| Formula | Symmetry | Case | Method | Remark | Result | experiment |
|---|---|---|---|---|---|---|
| ScInN2 | P-4m2 | - | PW91+SOC | - | direction-averaged hole mass m<sub>h</sub> (harmonic mean) 1.157 mₑ | - |
| alpha-GeTe | R3m | +0.8% biaxial strain in the (0001) plane | r2SCAN | - | direction-averaged hole mass m<sub>h</sub> (harmonic mean) 0.193 mₑ; strain energy 0.950 meV per atom; average of the two in-plane principal stresses (tension taken as positive) 0.742 GPa | GeTe (R3m): hole mass = 0.3 m_e (2e+20 carriers per cm³, density-of-states) |
| GaAl<sub>2</sub>N<sub>3</sub> | I4/mmm | - | rev-vdW-DF2 | - | direction-averaged hole mass m<sub>h</sub> (harmonic mean) 0.745 mₑ | - |
| NaBiSeTe | R3m | - | PBE | doubtful | direction-averaged hole mass m<sub>h</sub> (harmonic mean) 0.578 mₑ | - |